Computed values

[r2SCAN meta-GGA] BaB2C2 (I4/mcm): volume of the conventional unit cell (20 atoms) = 266.0 Å³
[r2SCAN meta-GGA] YFe2Be2 (I4/mmm): volume of the unit cell = 138.1 Å³, number of atoms in the cell = 10
[DFT-LDA] rock-salt TiC (Fm-3m): unit cell volume = 77.55 Å³, number of formula units Z = 4
[PET-MAD-S 1.6 (machine-learned potential)] Al3GaO4 (P1): unit-cell volume = 117.8 Å³, number of formula units Z = 1
[r2SCAN meta-GGA] AgSn2Sb (R-3m): volume of the conventional unit cell (hexagonal axes, Z = 3) = 314.1 Å³, volume per atom = 26.18 Å³
[WC] GeO2 (Pa-3): unit-cell volume (12 atoms) = 106.7 Å³
[r2SCAN meta-GGA] Ca2GeO4 (P2_1/c): unit cell volume (28 atoms) = 399.0 Å³, volume per atom = 14.25 Å³
[PET-OMat-S (machine-learned potential)] Cu2Al3 (P-3m1): conventional cell volume = 74.38 Å³, number of atoms in the cell = 5
[DFT (PBEsol)] HfZr2S6 (P-3m1): volume of the unit cell (Z = 1) = 165.3 Å³
[r2SCAN meta-GGA] Th2Pt2Sn (P4/mbm): volume of the conventional unit cell (10 atoms) = 240.9 Å³
[DFT-LDA] CaPt5 (P6/mmm): unit cell volume (6 atoms) = 104.4 Å³
[TM] NaBaSF (P4/nmm): cell volume V = 177.1 Å³, number of atoms in the cell = 8, volume per atom = 22.14 Å³